Cu$_{2}$Mg$_{2}$Ca in I4/mmm was studied in OFR2, where its near-Fermi-level density of states (DOS, window half-width ≈ 0.4 eV) equals 0.464 states/eV per atom.
Within GGA-PBEsol, Cu$_{7}$MgS$_{5}$Se$_{3}$ in P3m1 (+1.5% biaxial strain in the (0001) plane, other dimensions held) is found to have a near-Fermi-level density of states (DOS, window half-width ≈ 0.4 eV) of 0.770 states/eV per atom, a strain energy E$_{s}$ of 4.123 meV atom⁻¹ and a mean in-plane normal stress in the tension-positive convention of 2.460 GPa.
Within r²SCAN, Bi incorporated on the Ni sublattice in CsCl-type MnNi (25% Bi) (remark: doubtful) is found to have a near-Fermi-level density of states (DOS, window half-width ≈ 0.4 eV) of 0.521 states/eV per atom, a spin polarization P close to the Fermi level of -37.31 %, a M$_{tot}$ per cell of 18.44 Bohr magnetons and a largest on-site spin moment of 4.032 Bohr magnetons.
Ni$_{10}$Mg$_{2}$As$_{3}$P in C2 (-1.5% biaxial strain in the (010) plane) was studied in GGA-PBEsol, where its near-Fermi-level density of states (DOS, window half-width ≈ 0.4 eV) equals 0.608 states/eV per atom, its strain energy E$_{s}$ equals 3.421 meV atom⁻¹ and its mean in-plane normal stress in the tension-positive convention equals -2.838 GPa.
Ag$_{4}$Se$_{3}$ in I4$_{1}$/amd was studied in N12, where its near-Fermi-level density of states (DOS, window half-width ≈ 0.4 eV) equals 0.385 states/eV per atom.
Within GGA-PBEsol, a neutral missing Mn atom (next to 4 Co and 8 Ni) in Ni$_{5}$CoMn$_{2}$ in P4/mmm (32-atom cell) is found to have a near-Fermi-level density of states (DOS, window half-width ≈ 0.4 eV) of 1.322 states/eV per atom, a spin polarization P close to the Fermi level of 4.22 %, a M$_{tot}$ per cell of 35.32 Bohr magnetons and a largest on-site spin moment of 3.054 Bohr magnetons.
Ni$_{4}$Zr$_{3}$Ge$_{2}$Si$_{2}$ in Immm (+2% biaxial strain in the (010) plane) was studied in r2SCAN-L, where its near-Fermi-level density of states (DOS, window half-width ≈ 0.4 eV) equals 0.423 states/eV per atom.
RhZr$_{2}$Mg in P4mm was studied in r²SCAN, where its near-Fermi-level density of states (DOS, window half-width ≈ 0.4 eV) equals 0.548 states/eV per atom.